Compound, Space group, System, Method, Remark, Result
Ir5Ce2B2, R-3m, -, r2SCAN, -, elastic constant (C11) 398 GPa; elastic constant (C12) 118 GPa; elastic constant (C13) 152 GPa; elastic constant (C33) 383 GPa; elastic constant (C44) 71.0 GPa; elastic constant (C14) 4.8 GPa
Sc3InN0.75C0.25, Pm-3m, disordered solid solution, r2SCAN, -, energy of formation -1.16 eV/atom
Sb4Te3S3, R3m, -, r2SCAN+D4, -, density 5.60 g/cm³; energy above competing phases 30 meV/atom
MoHfN2, P-6m2, -1.5% biaxial strain in the (10-10) plane, PBEsol, -, "density of states within about 0.2 eV of the Fermi level 0.368 states/eV per atom; energy relative to the unstrained cell 7.633 meV/atom; mean in-plane stress, positive in tension -7.192 GPa"
Ni2Ge, Pnma, at 600 K, r2SCAN, -, frequency below which heat is carried in 100 nm grains (50%) 76 cm-1; frequency below which heat is carried in 100 nm grains (90%) 191 cm-1
(0001)-oriented Ru2Sm surface, P63/mmc, half a layer of Ru termination above Sm, r2SCAN, 4f moments left out, moment within spheres of topmost atoms (Ru) 0.02 μB
Zn2HgRb2Se4, C2/m, -, r2SCAN+rVV10, -, field gradient Vzz (Rb) 2.19 ×10²¹ V/m²; field gradient's asymmetry (Rb) 0.62; quadrupole coupling size (Rb) 7.05 MHz; highest NQR line (Rb) 3.74 MHz; field gradient Vzz (Zn) -2.62 ×10²¹ V/m²; field gradient's asymmetry (Zn) 0.93
SnSrTeO6, P-31c, -, r2SCAN, -, electron mass (in the ab plane) 0.40 m_e; electron mass (along c) 0.58 m_e
Pt2La2O3N, Fmmm, -, r2SCAN, -, volume 14.6 Å³/atom
Au2NiF8, P21/c, -, r2SCAN+U and HSE06, -, strongest infrared line 562 cm-1; strongest infrared line's intensity 776 km/mol; total infrared intensity 1981 km/mol; highest polar longitudinal frequency 654 cm-1
AlCu3Y2, Fmmm, -, r2SCAN, -, reflectance (450 nm) 40 %; reflectance (550 nm) 70 %; reflectance (633 nm) 77 %; reflectance (650 nm) 77 %
PbSr7O8, Fm-3m, -, evGW0@PBEsol, -, calculated band gap 4.27 eV